formula & symmetry & functional & remark & result & observed \\
\hline
Ba$_6$HfO$_8$ (barium hafnium oxide) & Fm-3m & DFT-r2SCAN & - & density 6.02 g/cm³; energy above competing phases 67 meV/atom; cohesive energy 5.76 eV/atom & - \\
SrAgTe2 & I4/mmm & r2SCAN+rVV10 & - & density 6.49 g/cm³ & - \\
VHf$_2$TaSi$_4$ (vanadium hafnium tantalum silicide) & Pmmm & DFT-r2SCAN & - & density 9.244 g/cm³; mean distance to the nearest neighbour 2.588 Å; lattice constant a 3.650 Å; lattice constant b 4.580 Å; lattice constant c 7.534 Å; mean distance from the V site to its 4 nearest neighbours 2.530 Å & - \\
Ba5C2F2 & Cm & DFT-r2SCAN & - & density 3.80 g/cm³; cohesive energy 4.41 eV/atom; states at Fermi level 0.543 per eV per atom & - \\
Lu$_3$Fe$_2$Si$_3$ (lutetium iron silicide) & Cmcm & DFT-PBEsol & - & density 9.04 g/cm³; states at Fermi level 0.46 per eV per atom & - \\
amorphous Al52P27B21 oxide & - & r2SCAN+rVV10 & a learned potential made the glass & density 2.49 g/cm³ & - \\
AgScMoO$_5$ (silver scandium molybdenum oxide) & Pnma & DFT-r2SCAN & - & density 4.99 g/cm³; energy above competing phases 75 meV/atom; cohesive energy 5.60 eV/atom & - \\
alpha-Zr & P6$_3$/mmc & DFT-r2SCAN & - & density 6.44 g/cm³; energy above competing phases 13 meV/atom; cohesive energy 5.67 eV/atom; states at Fermi level 0.77 per eV per atom & density = 6.53 g/cm³ (hcp, 293 K), cohesive energy = 610 kJ/mol, or 6.322 eV per atom (enthalpy of sublimation) \\
NiPtNbO$_6$ (nickel platinum niobium oxide) & P4$_2$nm & r2SCAN+U & - & density 7.40 g/cm³ & - \\
Pr$_3$SeS$_2$ & P-3m1 & r2SCAN+rVV10 & - & density 6.22 g/cm³; energy above competing phases 6 meV/atom; states at Fermi level 0.48 per eV per atom & - \\
GdIrGe (gadolinium iridium germanide) & Pnma & r2SCAN+rVV10 & - & density 12.42 g/cm³; energy above competing phases -25 meV/atom; cohesive energy 6.27 eV/atom; states at Fermi level 0.40 per eV per atom & - \\
Au-Co-Sn compound Au$_3$CoSn$_3$ & R-3 & DFT-r2SCAN & - & density 11.73 g/cm³; mean distance to the nearest neighbour 2.679 Å; lattice constant a 7.700 Å; lattice constant c 16.63 Å; mean distance from the Co site to its 9 nearest neighbours 2.851 Å & - \\
NiIrCl$_6$ (nickel iridium chloride) & C2 & r2SCAN+rVV10 & - & density 4.46 g/cm³; energy above competing phases -25 meV/atom; cohesive energy 3.41 eV/atom & - \\
amorphous Si85Ca15 oxide & - & r2SCAN+rVV10 & a learned potential made the glass & density 2.383 g/cm³; Young's modulus 65.686 GPa; mean coordination of the cations 4.255; mean bond length 1.785 Å; formation energy -3.026 eV/atom & - \\
AgCo(SeO$_3$)$_2$ & P2$_1$/c & r2SCAN+U & - & density 5.57 g/cm³; energy above competing phases 25 meV/atom & - \\
Nb-Fe-Rh compound NbFe$_2$Rh$_3$ & C2/m & DFT-r2SCAN & - & density 10.13 g/cm³; energy above competing phases 111 meV/atom; cohesive energy 5.62 eV/atom; states at Fermi level 0.86 per eV per atom & - \\
PdAuO2 & P63/mmc & DFT-r2SCAN & - & density 10.3 g/cm³ & - \\
HgGa4Sb4Te & R3m & DFT-r2SCAN & - & density 6.05 g/cm³; energy above competing phases 8 meV/atom; cohesive energy 2.65 eV/atom & - \\
Ca$_2$Au$_2$O$_3$ (calcium gold oxide) & Pmma & DFT-r2SCAN & - & density 7.88 g/cm³; energy above competing phases 156 meV/atom; cohesive energy 4.58 eV/atom & - \\
Al$_2$Si$_2$O$_7$ & C2/c & r2SCAN+rVV10 & - & density 3.22 g/cm³; energy above competing phases 13 meV/atom; cohesive energy 6.56 eV/atom & Al2Si2O7 (metakaolinite): density = 2.6 g/cm³ (298 K) \\
CoNi$_2$Ge$_2$ (cobalt nickel germanide) & C2/m & DFT-r2SCAN & - & density 8.61 g/cm³; energy above competing phases 26 meV/atom; cohesive energy 4.54 eV/atom; states at Fermi level 0.42 per eV per atom & - \\
Ti$_2$MnCoPt$_2$Ga$_2$ & P-4m2 & DFT-r2SCAN & - & density 10.7 g/cm³ & - \\
BaPd$_2$Sb$_2$ (barium palladium antimonide) & P4/nmm & DFT-r2SCAN & - & density 8.03 g/cm³ & - \\
Ba$_4$CaGe (barium calcium germanide) & P2$_1$/m & DFT-r2SCAN & - & density 3.50 g/cm³; cohesive energy 2.65 eV/atom; states at Fermi level 0.66 per eV per atom & - \\
Y$_6$O$_8$(O$_2$) & P-3m1 & DFT-r2SCAN & - & density 5.31 g/cm³; energy above competing phases 83 meV/atom; cohesive energy 6.87 eV/atom & - \\
Sc$_3$InS$_6$ (scandium indium sulfide) & I4$_1$/amd & r2SCAN+rVV10 & - & density 3.23 g/cm³; energy above competing phases 20 meV/atom; cohesive energy 5.19 eV/atom & - \\
wurtzite ZnO & - & DFT-r2SCAN & - & density 5.72 g/cm³; energy above competing phases -971 meV/atom; cohesive energy 3.79 eV/atom & density = 5.6 g/cm³ (zincite), cohesive energy = 174 kcal/mol \\
face-centered cubic Y & - & DFT-r2SCAN & - & density 4.45 g/cm³; cohesive energy 4.03 eV/atom; states at Fermi level 1.645 per eV per atom & Y (P63/mmc): cohesive energy = 103 kcal/mol, or 4.47 eV per atom (298 K); Y (hcp, P63/mmc): density = 4.475 g/cm³ (293 K) \\
CuIn3Si2 & Pca21 & DFT-r2SCAN & - & density 5.88 g/cm³; energy above competing phases 68 meV/atom; cohesive energy 3.38 eV/atom; states at Fermi level 0.27 per eV per atom & - \\
amorphous tin indium hafnium oxide (Sn$_{0.36}$In$_{0.34}$Hf$_{0.3}$O$_{1.83}$) & - & r2SCAN+rVV10 & a learned potential made the glass & density 7.480 g/cm³; Young's modulus 126.486 GPa; mean coordination of the cations 5.981; mean bond length 2.108 Å; formation energy -2.378 eV/atom & - \\
Mn3SiC & Cmcm & DFT-r2SCAN & - & density 6.24 g/cm³; energy above competing phases -1 meV/atom; cohesive energy 4.63 eV/atom; states at Fermi level 0.35 per eV per atom & - \\
Zr$_8$ON$_2$ & C2/m & r2SCAN+rVV10 & - & density 6.71 g/cm³; energy above competing phases 10 meV/atom; cohesive energy 6.82 eV/atom; states at Fermi level 0.58 per eV per atom & - \\